DFT results

| Formula | Space group | Theory | Result |
|---|---|---|---|
| Ti4SnS8 | R-3m | r²SCAN | C11 123 GPa; C12 14.5 GPa; C13 17.1 GPa; C33 54.0 GPa; C44 24.4 GPa; C14 -8.0 GPa |
| HfTaCr | Imma | r²SCAN | C11 212 GPa; C12 88.9 GPa; C13 90.7 GPa; C22 223 GPa; C23 109 GPa; C33 154 GPa |
| strontium tantalum oxynitride | Pmc21 | r²SCAN | C11 357 GPa; C12 133 GPa; C13 110 GPa; C22 291 GPa; C23 66.4 GPa; C33 259 GPa |
| Zr2Ni3AuAl2 | P3m1 | r²SCAN | C11 267 GPa; C12 115 GPa; C13 99.1 GPa; C33 269 GPa; C44 71.0 GPa; C14 8.5 GPa |